| Formula | Space group | Theory | Remark | Result |
|---|---|---|---|---|
| tetragonal potassium thallium vanadium selenide (K2TlVSe4) | No. 121 | r2SCAN+rVV10 | - | unit-cell volume 471.8 Å³; number of formula units Z 2 |
| rhombohedral molybdenum thallium fluoride (MoTlF6) | No. 148 | MS-B86bl | - | unit-cell volume (hexagonal axes) 625.5 Å³; number of formula units Z 3; volume per atom 26.06 Å³ |
| monoclinic Hg4AsCl4 | No. 12 | r2SCAN+rVV10 | - | unit cell volume 932.0 Å³; number of formula units Z 4 |
| hexagonal Y2O2S | No. 164 | PBE | - | unit cell volume 83.13 Å³; number of formula units Z 1 |
| monoclinic AlBO3 | No. 9 | r2SCAN | - | unit cell volume (Z = 4) 228.0 Å³ |
| ZnTa2N4 | P212121 | r2SCAN | - | unit cell volume 334.6 Å³; number of atoms in the cell 28 |
| trigonal Zr19O4N17 | No. 156 | PBEsol | - | unit cell volume 478.4 Å³; number of atoms in the cell 40 |
| tetragonal Fe-Co-Ir compound Fe13CoIr2 | No. 123 | r2SCAN | - | unit-cell volume (Z = 1) 194.1 Å³ |
| rhombohedral Ge2O3 | No. 148 | vdW-DF | - | unit cell volume (hexagonal axes, 30 atoms) 446.2 Å³; volume per atom 14.87 Å³ |
| trigonal MoSiC2 | No. 156 | PBEsol | - | unit cell volume 45.91 Å³; number of atoms in the cell 4 |
| ThNi2 | P6/mmm | r2SCAN | - | unit cell volume (Z = 1) 54.36 Å³ |
| hexagonal LuHSe | No. 187 | r2SCAN+rVV10 | - | unit cell volume 46.17 Å³; number of formula units Z 1 |
| rhombohedral barium zirconium titanium oxide (Ba2ZrTiO6) | No. 166 | HSE06 | - | volume of the conventional unit cell (hexagonal axes) 817.2 Å³; number of formula units Z 6 |
| tetragonal cesium copper fluoride (CsCuF3) | No. 127 | r2SCAN | - | conventional cell volume 162.6 Å³; number of atoms in the cell 10 |
| KNaF2 | R-3m | vdW-DF-cx | - | unit cell volume (hexagonal axes) 193.2 Å³; number of formula units Z 3 |
| tetragonal Nb-Zr-Zn compound NbZr2Zn3 | No. 123 | r2SCAN+rVV10 | - | volume of the unit cell (Z = 1) 104.1 Å³ |
| monoclinic palladium cobalt nickel oxide (Pd2CoNiO4) | No. 10 | PBEsol | - | volume of the unit cell (Z = 1) 82.09 Å³ |
| tetragonal SrFCl | No. 129 | SevenNet-l3i5 (machine-learned potential) | - | unit cell volume 122.7 Å³; number of formula units Z 2 |
| orthorhombic cadmium vanadium oxide (CdV2O4) | No. 63 | r2SCAN | not the ground state; doubtful: it relaxed to a cell whose proportions differ from the given one's by over 8% | unit cell volume (28 atoms) 293.2 Å³ |
| rhombohedral Fe2(CO3)3 | No. 146 | r2SCAN+U | - | unit-cell volume (hexagonal axes, 84 atoms) 998.8 Å³; volume per atom 11.89 Å³ |
| monoclinic nickel tin germanide (Ni4SnGe3) | No. 11 | r2SCAN | - | unit cell volume (16 atoms) 226.6 Å³ |
| monoclinic Y3Zr3Sb5As | No. 8 | PBEsol | - | unit cell volume 607.1 Å³; number of formula units Z 2 |
| defect chalcopyrite CdGa2Se4 | No. 82 | r2SCAN | - | volume of the unit cell 365.5 Å³; number of atoms in the cell 14 |
| trigonal VMoSi2C4 | No. 156 | PBEsol | - | unit cell volume (Z = 1) 88.21 Å³ |